monoclinic AsRb3S11Ta2 (Cc, no. 9)
functional: r2SCAN+rVV10
hull distance: 0.0 meV atom⁻¹
cohesive energy per atom: 4.30 eV per atom
ρ_calc: 3.96 g/cm³
formation energy E_f calculated with spin–orbit coupling (SOC): -0.997 eV per atom